formula	space group	case	method	remark	result
orthorhombic Sc6Zn4CdSi	#65	-	PBEsol	-	density of states within about 0.4 eV of the Fermi level 0.735 states/eV per atom; energy of mixing from Sc6Zn5Si and Sc6Cd5Si in the Cmmm structure 9.449 meV/atom
tetragonal Mg3TiNi4	#123	-	r2SCAN	-	density of states within about 0.4 eV of the Fermi level 0.582 states/eV per atom
trigonal RuMoSi4C6	#156	-	OFR2	-	density of states within about 0.4 eV of the Fermi level 0.290 states/eV per atom
monoclinic Y2HfZrN4	#10	-	HSE06	-	density of states within about 0.4 eV of the Fermi level 0.195 states/eV per atom
rhombohedral ordered Mo1.5W1.5Si	#155	SL with (m, n) = (1, 1)	HSE06	-	density of states within about 0.4 eV of the Fermi level 0.366 states/eV per atom
tetragonal TiIrRhGa	#119	-	HSE06	-	density of states within about 0.4 eV of the Fermi level 0.207 states/eV per atom
rhombohedral Ag5Cu2	#166	Zn_Ag defect (site 1 of 3), substituted fraction x = 1/20	GAM	doubtful	density of states within about 0.4 eV of the Fermi level 0.260 states/eV per atom
trigonal ordered Sc4.5Al1.5N	#164	-	PBEsol	-	density of states within about 0.4 eV of the Fermi level 0.753 states/eV per atom
rhombohedral Pb3Si4C2Ge5	#160	keeping the Sn3Si4C2Ge5 lattice	rSCAN	-	density of states within about 0.4 eV of the Fermi level 0.167 states/eV per atom
L10 CoPt	P4/mmm	Cd substituting for Co, 1 in 16	r2SCAN	-	density of states within about 0.4 eV of the Fermi level 0.782 states/eV per atom; spin polarisation near the Fermi level -63.27 %; net spin moment of the cell 36.25 μB; largest spin moment on one atom 2.170 μB
cubic Co2FeSi	#225	Sb_Si defect, substituted fraction x = 1/8	HSE06	-	density of states within about 0.4 eV of the Fermi level 0.114 states/eV per atom; net spin moment of the cell 49 μB; largest spin moment on one atom 3.344 μB
hexagonal Ta3NiS6	#182	-	HSE06	-	density of states within about 0.4 eV of the Fermi level 0.245 states/eV per atom; spin polarisation near the Fermi level 22.00 %; largest spin moment on one atom 1.472 μB